{"formula": "copper indium diselenide (CuInSe2)", "sg": "P-4m2", "case": "+3% (001) biaxial strain", "xc": "r2SCAN", "strain along the (001) plane normal [%]": -3.966}
{"formula": "PZT 50/50 (Pb2ZrTiO6)", "sg": "Pmm2", "case": "-0.75% (001) biaxial strain", "xc": "PBEsol", "strain along the (001) plane normal [%]": 1.285}
{"formula": "chalcopyrite ZnGeP2", "sg": "I-42d", "case": "-1.5% biaxial strain in the (001) plane", "xc": "r2SCAN", "strain along the (001) plane normal [%]": 1.306}
{"formula": "Ga5P2AsSb2", "sg": "I-4m2", "case": "-3% biaxial strain in the (001) plane", "xc": "r2SCAN", "strain along the (001) plane normal [%]": 2.553}
{"formula": "Ti5Ni3", "sg": "P4/mmm", "case": "+1.2% biaxial strain in the (001) plane", "xc": "r2SCAN", "strain along the (001) plane normal [%]": -1.876}
{"formula": "Au3Mn2", "sg": "I4/mmm", "case": "+2% (001) biaxial strain", "xc": "PBEsol", "strain along the (001) plane normal [%]": -2.021}